Simulation summary

CoNi2OsRh2IrPt3 in P4mm; r2SCAN meta-GGA; unit-cell volume: 134.8 Å³; number of formula units Z: 1
AgPtF₄ in C2/m; DFT (PBEsol); unit cell volume (Z = 2): 181.4 Å³
Hf3Ti3CuTe2 in P-62m; DFT (PBEsol); volume of the unit cell (9 atoms): 170.0 Å³
CuRhLa₄ in P2₁/m; r2SCAN meta-GGA; unit cell volume (12 atoms): 358.1 Å³
YHSe₂ in Pmn2₁; r2SCAN+D3(BJ); volume of the unit cell: 192.9 Å³; number of formula units Z: 2
Sn₃GeSe₄ in P4/mmm; DFT (PBEsol); cell volume (8 atoms): 199.9 Å³
SnGe in I4̄m2; GFN1-xTB (tight binding); volume of the conventional unit cell (4 atoms): 79.98 Å³
Zn₃Ca₂S₄Se in I4̄m2; r2SCAN meta-GGA; unit-cell volume (Z = 2): 483.3 Å³; volume per atom: 24.17 Å³
Al₃InLa₄ in R3̄m; r2SCAN meta-GGA; cell volume V (hexagonal axes): 686.2 Å³; number of formula units Z: 3; volume per atom: 28.59 Å³
Al₂Ru₃B₂ in Cmmm; r2SCAN meta-GGA; cell volume: 155.7 Å³; number of formula units Z: 2
Rb2PbBr2I2 in I4/mmm; DFT (PBEsol); volume of the unit cell (Z = 2): 620.9 Å³; volume per atom: 44.35 Å³
CsRuPt3P2 in P4/nmm; r2SCAN meta-GGA; conventional cell volume (Z = 2): 288.8 Å³
Sc₆SiC₂I₆ in C2/m; rev-vdW-DF2; cell volume (30 atoms): 735.3 Å³; volume per atom: 24.51 Å³
ε-InSe; HSE06+D3; conventional cell volume (8 atoms): 240.5 Å³
Bi2S2IBr in Pmm2; HSE06+D3; cell volume V: 186.3 Å³; number of formula units Z: 1; volume per atom: 31.05 Å³
AuHg2AlSe4 in I-42m; r2SCAN meta-GGA; conventional cell volume (Z = 2): 429.5 Å³
Pt₁₀AlTiP₂ in I4/mmm; r2SCAN meta-GGA; unit cell volume: 422.8 Å³; number of atoms in the cell: 28
CuLaPCl in R3m; DFT (PBE); cell volume V (hexagonal axes): 387.0 Å³; number of atoms in the cell: 12; volume per atom: 32.25 Å³
antifluorite Mg₂C; r2SCAN meta-GGA; unit cell volume: 159.4 Å³; number of atoms in the cell: 12; volume per atom: 13.28 Å³
SrGeO₃ in R32; rigid-ion Morse (force field); unit cell volume (hexagonal axes, 30 atoms): 377.4 Å³
Al₂GaAsN₄ in I4̄2m; DFT (PBEsol); volume of the unit cell: 190.0 Å³; number of formula units Z: 2
NaLi2Cl3 in Cmc21; r2SCAN meta-GGA; unit-cell volume (24 atoms): 547.2 Å³
AlGa₂Ru₃ in Cmmm; r2SCAN+SOC; cell volume (Z = 2): 160.8 Å³
Ga₈P₇As in F4̄3m; GFN1-xTB (tight binding); unit cell volume: 1451 Å³; number of formula units Z: 4
Ga₂Cd₃GeO₈ in Cm; DFT-LDA; unit cell volume: 329.6 Å³; number of atoms in the cell: 28
C₁₂H₈IN₃ in P1̄; r2SCAN+rVV10; cell volume (48 atoms): 525.1 Å³; volume per atom: 10.94 Å³
PrSi in I41/amd; revTPSS; unit cell volume (16 atoms): 386.4 Å³
U₂NaCl₆ in P3̄; r2SCAN+U; conventional cell volume: 221.3 Å³; number of atoms in the cell: 9
Sn2OF5 in C2/m; r2SCAN meta-GGA; volume of the unit cell: 457.9 Å³; number of formula units Z: 4
Sn₂CdCaO₆ in R3; HSE06 hybrid DFT; unit cell volume (hexagonal axes): 374.4 Å³; number of atoms in the cell: 30
Mn₃Sc₃Li₄O₁₂ in F222; PBE+U; volume of the unit cell: 938.1 Å³; number of atoms in the cell: 88; volume per atom: 10.66 Å³
HgCdTe₂ in P3m1; Stillinger-Weber (force field); cell volume (4 atoms): 135.4 Å³